Calculations on orthorhombic O1 V1 in Cmcm, #63 with r²SCAN linear response yield a paramagnetic Curie temperature θ$_p$ from linear-response theory of -1926 K.